First-principles data

RuNiPt2 [P4/mmm] | LAK | unit cell volume 57.26 Å³ | number of formula units Z 1 | volume per atom 14.32 Å³
Cu7V6O19 [P-1, #2] | r2SCAN+U | unit cell volume 342.7 Å³ | number of atoms in the cell 32
GaInP2 [P3m1, #156] | r²SCAN | unit cell volume 92.23 Å³ | number of formula units Z 1
In2ClI [Amm2] | r2SCAN+rVV10 | unit cell volume (8 atoms) 261.3 Å³
Ba2LaNbO6 [P4/mmm] | GGA-PBE | unit cell volume (Z = 1) 170.4 Å³ | volume per atom 17.04 Å³
ScGa5N6 [P3m1, #156] | LDA | unit cell volume (Z = 1) 137.9 Å³ | volume per atom 11.49 Å³
Sr4Pd6Zn2Al7Ga [I-42m, #121] | GGA-PBEsol | unit cell volume 790.3 Å³ | number of atoms in the cell 40
NiV2Ge2 [C2/m, #12] | GGA-PBEsol | unit cell volume (20 atoms) 269.1 Å³ | volume per atom 13.46 Å³
In2Bi [P6/mmm, #191] | RPBE+SOC | unit cell volume 94.96 Å³ | number of formula units Z 1 | volume per atom 31.65 Å³
HgIn2Se3S [R-3m, #166] | r2SCAN+rVV10 | unit cell volume (hexagonal axes, 42 atoms) 1075 Å³ | volume per atom 25.59 Å³
Rb2Cd2O3 [P21/c, #14] | r²SCAN | unit cell volume (14 atoms) 271.9 Å³ | volume per atom 19.42 Å³
Tl5Mo6Te9 [Pm, #6] | r²SCAN | unit cell volume 616.0 Å³ | number of atoms in the cell 20 | volume per atom 30.80 Å³
Gd2NHCl2 [P-4m2] | GGA-PBE | unit cell volume 120.2 Å³ | number of formula units Z 1
Ta2WMo [Fm-3m] | LDA+SOC | unit cell volume 258.0 Å³ | number of atoms in the cell 16
Pd2AgZn9 [P4/mmm, #123] | r²SCAN | unit cell volume (Z = 1) 169.9 Å³
CdSnSTe [P21/m, #11] | GGA-PBEsol | unit cell volume 200.8 Å³ | number of atoms in the cell 8